Calculated properties

monoclinic CrP₂S₇ (C2, monoclinic); r²SCAN+rVV10; heat capacity Cv at 50 K: 55 J/(mol K); heat capacity Cv at 100 K: 115 J/(mol K); heat capacity Cv at 200 K: 182 J/(mol K); heat capacity Cv at 298 K: 212 J/(mol K); heat capacity Cv at 600 K: 239 J/(mol K); heat capacity Cv at 1000 K: 245 J/(mol K)
tetragonal Fe₂NiRe (P4/mmm, tetragonal), at 2.5 GPa; PBEsol+DMFT; coefficient of the T-linear term in the electronic heat capacity: 38.976 mJ/(mol K²)